First-principles data

Yb₃Cu₄Ge₄ (space group Immm, no. 71), (121) surface, Cu termination above Ge / r2SCAN / surface energy γ 1.14 J/m2
PdPtS₄ (space group P2₁/c, no. 14), (001) surface / r2SCAN+rVV10 / surface energy γ 0.22 J/m2
SrLaNb2O3N3 (space group P1), (010) surface / r2SCAN / surface energy γ 1.47 J/m2
LaNi₂AsO₆ (space group P1, no. 1), (011) surface / r2SCAN+U+rVV10 / surface energy γ 1.19 J/m2
Na5Bi6Te12 (space group P2/m), (103) surface / r2SCAN+rVV10 / surface energy γ 0.34 J/m2
TiMo₂ (space group P3̄m1, no. 164), (112̄0) surface / r2SCAN / surface energy γ 2.63 J/m2
GdBeGe (space group P63/mmc), (11-24) surface / r2SCAN / surface energy γ 1.48 J/m2
barium tritelluride (space group P4̄2₁m, no. 113), (100) surface / r2SCAN+rVV10 / surface energy γ 0.42 J/m2
Mo₇Tc (space group P4/mmm, no. 123), (312) surface / r2SCAN / surface energy γ 3.06 J/m2
C10H8CoN2S2 (space group C2/c), (110) surface, ending in H over H, C, C, H, CoN, N, CH, C, S and C2S / r2SCAN+rVV10 / surface energy γ 0.45 J/m2
Ta₂MoCo₉ (space group P3̄m1, no. 164), (0001) surface, 18.6 Å thick film / LDA (remark: doubtful: it includes the strain energy of another functional's geometry) / surface energy γ 3.44 J/m2
YNi₅ (space group P6/mmm, no. 191), (101̄1) surface, half a plane of Ni termination above Ni and YNi₂ / r2SCAN / surface energy γ 2.21 J/m2
Cr₉Ga₂Si (space group P4₂/mmc, no. 131), (001) surface / r2SCAN / surface energy γ 1.81 J/m2
Cr₂GeO₆ (space group Pmn2₁, no. 31), (010) surface / r2SCAN / surface energy γ 1.24 J/m2
chalcopyrite CdSnSb₂, (101) surface / r2SCAN / surface energy γ 0.50 J/m2
Co₃Si (space group P6₃/mmc, no. 194), (0001) surface / r2SCAN / surface energy γ 1.72 J/m2
Ta2NbW2Re4 (space group I4/mmm), (219) surface / r2SCAN / surface energy γ 3.40 J/m2
Ag2NiRhO4 (space group P2/m), (11-1) surface, ending in 2 O over Ag2NiRh / r2SCAN / surface energy γ 0.98 J/m2
Bi₄O₄Se₃ (space group Amm2, no. 38), (100) surface / r2SCAN (remark: perhaps lowered by a distortion) / surface energy γ 0.44 J/m2
TiTaMo₄ (space group Cmmm, no. 65), (010) surface, 4.8 Å thick film / HSE06 (remark: doubtful: it includes the strain energy of another functional's geometry) / surface energy γ 4.13 J/m2
lanthanum oxyselenide (space group I4/mmm, no. 139), (001) surface / r2SCAN+rVV10 (remark: may be polar) / surface energy γ 2.11 J/m2
thallium(III) sulfide (space group P3m1, no. 156), (011̄3) surface / r2SCAN / surface energy γ 0.14 J/m2
dicobalt nitride (space group P3̄1m, no. 162), (112̄0) surface, 6.9 Å thick film / WC (remark: doubtful: it includes the strain energy of another functional's geometry) / surface energy γ 2.91 J/m2
Mg₂Ni₃Ga (space group R3̄m, no. 166), (202̄5) surface, spin-restricted / r2SCAN / surface energy γ 1.79 J/m2
Cu₂Te₃ (space group Pmma, no. 51), (111) surface / r2SCAN / surface energy γ 0.23 J/m2
La2Te (space group I4/mmm), (001) surface / r2SCAN+rVV10 / surface energy γ 0.91 J/m2
Ti₆CN₂O₃ (space group C2/m, no. 12), (100) surface, 6.4 Å thick film / HSE06 (remark: doubtful: it includes the strain energy of another functional's geometry) / surface energy γ 1.42 J/m2
VW₄Ge₂Si (space group I4/mcm, no. 140), (001) surface / PBEsol / surface energy γ 2.36 J/m2
HfNbMn3Ga (space group P63mc), (11-23) surface / r2SCAN / surface energy γ 2.23 J/m2
BaCuTe2 (space group P4/nmm), (113) surface / r2SCAN / surface energy γ 0.33 J/m2
α-SrSiO3 (space group C2/c), (11-1) surface, ending in half a plane of O over SiO, half a plane of O and Sr / r2SCAN / surface energy γ 0.82 J/m2
Heusler Ni₂MnGe (space group Fm3̄m, no. 225), (100) surface, half a plane of Ni termination above MnGe / r2SCAN / surface energy γ 1.90 J/m2